DFT results

We ran r2SCAN+SOC on KLiS2O7 [P-1] and found that its spin splitting of the valence band is 0.00 meV, its valence-band linear Rashba/Dresselhaus spin-splitting coefficient is 0.00 eV Å, its conduction band spin-splitting energy is 0.00 meV and its conduction band spin splitting parameter αc is 0.00 eV Å.

We ran r2SCAN with HSE06 band edges on largely disordered CuY on amorphous HfSiO4 with 4.5 O/nm² between them (remark: a learned potential made the glass; doubtful) and found that its p-type Schottky barrier height is 5.03 eV.

When potassium barium chromium sulfide (KBaCrS4) [P21/m] is calculated with r2SCAN+rVV10, the n(S 3p) per atom summed over filled states is 4.8 and the band center ε_3p − EF of occupied S states is -2.65 eV.

When lithium lead yttrium sulfide (LiPbYS3) [C2/m] is calculated with r²SCAN, the formation energy per atom is -1.61 eV atom⁻¹.

We ran r2SCAN+U on francium nickel iron oxide (Fr2NiFeO4) [R-3] and found that its incompressibility is 67 GPa.

We ran r2SCAN+rVV10 on thallium lead chloride (TlPb2Cl5) [P21/c] and found that its calculated band gap is 3.65 eV.

We ran rMS-RPBEl on YAgSSe [P21] and found that its V/N is 23.6 A^3/atom.

We ran r²SCAN on ordered SnPbS0.5Se1.5 [P3m1] (pressurized to 4.5 GPa) and found that its volumetric change is -10.20 %.

When ScGeSe [P4/nmm] is calculated with r²SCAN, the NN Ge–Ge separation is 2.62 Å and the first-neighbor distance r(Sc–Se) is 2.74 Å.

We ran r2SCAN+U, scaled to measurement on strontium calcium tungsten oxide (Sr2CaWO6) [P21/c] and found that its photoluminescence (PL) emission energy of divalent manganese from r2SCAN with a Hubbard U correction is 1.86 eV.

We ran r2SCAN+rVV10 with HSE06 band edges on Te on Sn's site in Sn2TeSe6 [C2/m] (in the growth that favours it most) (remark: further charges may be stable) and found that its formation energy with the Fermi level at midgap is 0.03 eV.

We ran HSE on tantalum nickel selenide (Ta2NiSe6) [C2/m] and found that its calculated band gap is 0.00 eV.

When lithium holmium thulium sulfide (Li4HoTm3S8) [R-3m] is calculated with r²SCAN, the energy above the convex hull is 0.0 meV atom⁻¹ and the mass per unit volume is 5.01 g cm⁻³.

When TlNbSe3 [P21/c] (temperature: 300) is calculated with derived from AMSET without the carriers' screening of phonons (r2SCAN's bands fitted to HSE06's, with spin-orbit coupling), and from the phonons' Boltzmann equation (r2SCAN+rVV10), the peak n-type ZT at 600 K with the lattice thermal conductivity scaled from 300 K is 0.66.

We ran r²SCAN on HfO2 [Pca21] (+2.4% shear strain between [100] and [010]) and found that its strain energy is 2.744 meV atom⁻¹ and its shear stress is 3.281 GPa.

We ran r²SCAN on the Ta-W compound TaW3 [Immm] and found that its average vibrational frequency of the tantalum atoms is 164 cm-1 and its average vibrational frequency of the tungsten atoms is 162 cm-1.

We ran r²SCAN on the Pd-Be compound PdBe2 [P63/mmc] and found that its second-largest principal plasma energy ħω_p as a fraction of the largest is 1, its flat-surface solar absorptance is 37 %, its luminous transmittance in daylight (10 nm film) is 25 %, its plasmonic figure of merit −ε′/ε″ at 800 nm is 0.43, its reflectivity R(λ = 800 nm) is 62 % and its reflectance difference between polarizations at 800 nm is 4 points.

When cubic Fe(110) deposited on wurtz-stannite Cu2ZnSiS4(010) is calculated with r2SCAN+rVV10 (remark: this method failed a lab check: work of separation), the W_sep is 1.58 J/m^2.

When v_O in barium gallium oxide (Ba3Ga2O6) [I4/mmm] (Wyckoff position 8g (0, 0.5, 0.09), chemical potential limit giving the lowest defect formation energy) is calculated with r2SCAN with HSE06 band edges (remark: further charges may be stable; The perfect crystal gains by a distortion that a defect or a carrier set off in another calculation, so it is probably unstable at 0 K, and these numbers are for the undistorted form; Its formation energy is below zero at every Fermi level, so either the crystal takes up this defect in bulk, or a competing phase that would limit it isn't listed), the formation energy in the +2 charge state with the Fermi level at the valence band maximum is -4.92 eV, the formation energy in the +1 charge state with the Fermi level at the valence band maximum is -2.58 eV and the formation energy in the 0 charge state with the Fermi level at the valence band maximum is -0.18 eV.

When monolayer WSeS stacked on monolayer HfS2 is calculated with r2SCAN+rVV10 with HSE06 band edges (remark: this method failed a lab check: barrier for holes), the VBO (HfS2 relative to WSeS) is -0.965 eV.

We ran r2SCAN+rVV10 on ZnSb2F12 [P-1] and found that its specific isochoric heat capacity cv at T = 298 K is 0.562 kJ/(kg K).

We ran r2SCAN+U on Cu3AsO3 [I-43d] and found that its mass per unit volume is 5.13 g cm⁻³ and its formation energy ΔEcp relative to the most competing phases is 89 meV atom⁻¹.

When τ-boride Ti3Co20B6 is calculated with r²SCAN, the rigidity modulus is 121 GPa, the Young's modulus (Y) is 310 GPa, the Poisson's coefficient ν is 0.28, the mass per unit volume is 8.05 g cm⁻³, the B is 238 GPa and the universal anisotropic index is 0.00.

We ran r2SCAN+U on barium neptunium hafnium oxide (Ba2NpHfO6) [C2/m] and found that its magnetic moment is 0.00 μB/atom.